huntite-type B4Fe3O12Pr, neutral oxygen vacancy by r2SCAN+U (remark: 4f moments left out) → change in net magnetic moment per vacancy 2 μB
CaBe8N6 in C2/m, neutral N vacancy by r²SCAN → change in net magnetic moment per vacancy 0.00 μB